DFT results

compound; space group; method; result
BiGaCS; R3m; PBE+D3(BJ); unit cell volume (hexagonal axes, Z = 3) 265.4 Å³
empressite (AgTe); -; r²SCAN+D4; unit cell volume (32 atoms) 835.8 Å³
monoclinic Cs₄AuI₂Cl; #10; r²SCAN+rVV10; unit cell volume (8 atoms) 395.8 Å³
orthorhombic ZnBeTe₂ (zinc beryllium telluride); #29; r²SCAN+rVV10; unit cell volume (Z = 8) 802.6 Å³
rhombohedral Mg-Ni compound Mg₃Ni₂; #148; DFT-r2SCAN; "unit cell volume (hexagonal axes) 723.1 Å³; number of atoms in the cell 45"
monoclinic Ni₂PtS₆ (nickel platinum sulfide); #12; r²SCAN+rVV10; unit cell volume (Z = 2) 324.7 Å³
rhombohedral Si₅Ge₂Sn₃; #160; PET-OMAD-S (machine-learned potential); "unit cell volume (hexagonal axes) 731.8 Å³; number of formula units Z 3; volume per atom 24.39 Å³"
tetragonal CuMg₃O₄ (copper magnesium oxide); #139; r²SCAN+U+rVV10; "unit cell volume 148.2 Å³; number of formula units Z 2"
monoclinic Nb-V-Mo-Al compound Nb₃VMo₂Al₂; #5; DFT-PBEsol; "unit cell volume 250.8 Å³; number of atoms in the cell 16"
monoclinic cobalt pyroborate; #5; r²SCAN+U; "unit cell volume (18 atoms) 242.5 Å³; volume per atom 13.47 Å³"
ScHfZnCd; P4mm; MS0; "unit cell volume (4 atoms) 77.96 Å³; volume per atom 19.49 Å³"
Al9Ni4Pt2; R3; DFT-r2SCAN; "unit cell volume (hexagonal axes) 647.7 Å³; number of atoms in the cell 45; volume per atom 14.39 Å³"
KAg3SnSe4; P-43m; DFT-PBEsol; unit cell volume (Z = 1) 276.5 Å³
orthorhombic Cs₂AgVS₄ (cesium silver vanadium sulfide); #70; BEEF-vdW; "unit cell volume 2144 Å³; number of atoms in the cell 64"
Cd2HgSSe2; P3m1; DFT-r2SCAN; "unit cell volume 167.3 Å³; number of atoms in the cell 6"
BaMgPt2Ga2; P-3m1; DFT-r2SCAN; unit cell volume (Z = 1) 128.9 Å³